Formula & Space group & System & Method & Remark & Result \\
\hline
ZnInGaO4 & R3m, #160 & Be_In center & DD-RSH-CAM & - & zero-phonon line (ZPL) for electron capture at q = 0 2.26 eV; lattice relaxation energy for electron capture by the 0 charge state 1.35 eV; average phonon energy ⟨ħω⟩ for electron trapping at a defect of charge 0 49 meV; lower-bound Huang-Rhys factor for capture of an electron by the defect with charge 0 27.6; classical ΔEb for nonradiative electron capture at charge 0 0.16 eV; peak emission energy Eem for electron capture at charge 0 (if radiative) 0.92 eV \\
IrSb2 & P21/c, #14 & Se_Sb center, site 4e at 0.16 0.64 0.32 & r²SCAN with HSE06 band edges & further charges may be stable & zero-phonon line energy E_ZPL for capture of a hole by the defect with charge -1 0.50 eV; dFC (hole capture, initial charge state -1) 0.17 eV; mean energy of the phonons coupled to hole capture by a centre of charge -1 15 meV; HR factor S, lower limit (h⁺ capture, charge state -1) 11.2; classical barrier ΔEb for non-radiative hole capture in the -1 charge state 0.17 eV; emission maximum assuming radiative hole capture by a center of charge -1 0.33 eV \\
SrCa5O6 & C2/m & Sr vacancy & r²SCAN with HSE06 band edges & - & zero-phonon line (ZPL) for electron capture at q = -1 3.81 eV; lattice relaxation energy for electron capture by the -1 charge state 0.91 eV; average phonon energy ⟨ħω⟩ for electron trapping at a defect of charge -1 50 meV; lower-bound Huang-Rhys factor for capture of an electron by the defect with charge -1 18.3; classical ΔEb for nonradiative electron capture at charge -1 2.30 eV; peak emission energy Eem for electron capture at charge -1 (if radiative) 2.90 eV \\
YAlO3 & Pnma, #62 & Y_Al center & r²SCAN with HSE06 band edges & further charges may be stable & zero-phonon line (ZPL) for electron capture at q = +1 6.46 eV; lattice relaxation energy for electron capture by the +1 charge state 1.38 eV; average phonon energy ⟨ħω⟩ for electron trapping at a defect of charge +1 70 meV; lower-bound Huang-Rhys factor for capture of an electron by the defect with charge +1 19.6; classical ΔEb for nonradiative electron capture at charge +1 4.68 eV; peak emission energy Eem for electron capture at charge +1 (if radiative) 5.08 eV \\
WSeS & P-6m2, #187 & v_S center & r²SCAN+rVV10 with HSE06 band edges & - & zero-phonon line energy E_ZPL for capture of a hole by the defect with charge -1 0.95 eV; dFC (hole capture, initial charge state -1) 0.10 eV; mean energy of the phonons coupled to hole capture by a centre of charge -1 21 meV; HR factor S, lower limit (h⁺ capture, charge state -1) 4.7; classical barrier ΔEb for non-radiative hole capture in the -1 charge state 1.89 eV; emission maximum assuming radiative hole capture by a center of charge -1 0.86 eV \\
wurtzite GaN & P63mc, #186 & C_N center & HSE & - & zero-phonon line (ZPL) for electron capture at q = 0 2.35 eV; lattice relaxation energy for electron capture by the 0 charge state 0.57 eV; average phonon energy ⟨ħω⟩ for electron trapping at a defect of charge 0 63 meV; lower-bound Huang-Rhys factor for capture of an electron by the defect with charge 0 9.0; classical ΔEb for nonradiative electron capture at charge 0 1.40 eV; peak emission energy Eem for electron capture at charge 0 (if radiative) 1.78 eV \\
low-temperature monoclinic BiPO4 & - & Sn_Bi center & r²SCAN with HSE06 band edges & - & zero-phonon line (ZPL) for electron capture at q = 0 3.11 eV; lattice relaxation energy for electron capture by the 0 charge state 1.48 eV; average phonon energy ⟨ħω⟩ for electron trapping at a defect of charge 0 61 meV; lower-bound Huang-Rhys factor for capture of an electron by the defect with charge 0 24.2; classical ΔEb for nonradiative electron capture at charge 0 0.45 eV; peak emission energy Eem for electron capture at charge 0 (if radiative) 1.63 eV \\
BaMo3O10 & P21/c, #14 & v_Ba center & r²SCAN with HSE06 band edges & - & zero-phonon line energy E_ZPL for capture of a hole by the defect with charge +1 2.02 eV \\
orthorhombic inverse perovskite Ca3SiO & Pnma, #62 & B_Si center & r²SCAN with HSE06 band edges & - & zero-phonon line (ZPL) for electron capture at q = 0 0.44 eV; lattice relaxation energy for electron capture by the 0 charge state 0.21 eV; average phonon energy ⟨ħω⟩ for electron trapping at a defect of charge 0 33 meV; lower-bound Huang-Rhys factor for capture of an electron by the defect with charge 0 6.4; classical ΔEb for nonradiative electron capture at charge 0 0.06 eV \\
2H-MoS2 & P63/mmc & In on Mo's site & r²SCAN+rVV10 with HSE06 band edges & further charges may be stable & zero-phonon line (ZPL) for electron capture at q = 0 1.04 eV; lattice relaxation energy for electron capture by the 0 charge state 0.04 eV; peak emission energy Eem for electron capture at charge 0 (if radiative) 1.00 eV; PL FWHM (300 K, electron capture, initial charge 0) 0.11 eV \\
NaY(PO4)F & C2/m, #12 & N_O center, site 8j at 0.19 0.32 0.65 & r²SCAN with HSE06 band edges & - & zero-phonon line (ZPL) for electron capture at q = 0 4.58 eV; lattice relaxation energy for electron capture by the 0 charge state 1.55 eV; average phonon energy ⟨ħω⟩ for electron trapping at a defect of charge 0 73 meV; lower-bound Huang-Rhys factor for capture of an electron by the defect with charge 0 21.1; peak emission energy Eem for electron capture at charge 0 (if radiative) 3.04 eV \\
brannerite CdV2O6 & - & Ni_V center & r²SCAN with HSE06 band edges & - & zero-phonon line (ZPL) for electron capture at q = 0 1.85 eV; classical ΔEb for nonradiative electron capture at charge 0 0.01 eV \\
orthorhombic BeSiN2 & Pna21 & N on Si's site & r²SCAN with HSE06 band edges & - & zero-phonon line energy E_ZPL for capture of a hole by the defect with charge -1 3.59 eV; dFC (hole capture, initial charge state -1) 1.31 eV; mean energy of the phonons coupled to hole capture by a centre of charge -1 66 meV; HR factor S, lower limit (h⁺ capture, charge state -1) 19.9; classical barrier ΔEb for non-radiative hole capture in the -1 charge state 0.99 eV; emission maximum assuming radiative hole capture by a center of charge -1 2.28 eV \\
chalcopyrite CuBS2 & - & v_S center & r²SCAN with HSE06 band edges & further charges may be stable & zero-phonon line energy E_ZPL for capture of a hole by the defect with charge -1 1.56 eV; dFC (hole capture, initial charge state -1) 0.17 eV; mean energy of the phonons coupled to hole capture by a centre of charge -1 49 meV; classical barrier ΔEb for non-radiative hole capture in the -1 charge state 2.83 eV; emission maximum assuming radiative hole capture by a center of charge -1 1.39 eV; PL FWHM (300 K, hole capture, initial charge -1) 0.25 eV \\
Sr6TiO8 & Fm-3m, #225 & v_Sr center & r²SCAN with HSE06 band edges & - & zero-phonon line (ZPL) for electron capture at q = -1 3.40 eV; lattice relaxation energy for electron capture by the -1 charge state 1.21 eV; average phonon energy ⟨ħω⟩ for electron trapping at a defect of charge -1 49 meV; lower-bound Huang-Rhys factor for capture of an electron by the defect with charge -1 24.8; classical ΔEb for nonradiative electron capture at charge -1 0.99 eV; peak emission energy Eem for electron capture at charge -1 (if radiative) 2.19 eV \\
Bi2O2(SO4) & C2/c, #15 & v_Bi center & r²SCAN with HSE06 band edges & - & zero-phonon line (ZPL) for electron capture at q = +1 2.58 eV; lattice relaxation energy for electron capture by the +1 charge state 1.68 eV; average phonon energy ⟨ħω⟩ for electron trapping at a defect of charge +1 69 meV; classical ΔEb for nonradiative electron capture at charge +1 0.12 eV; peak emission energy Eem for electron capture at charge +1 (if radiative) 0.91 eV; PL FWHM (300 K, electron capture, initial charge +1) 0.86 eV \\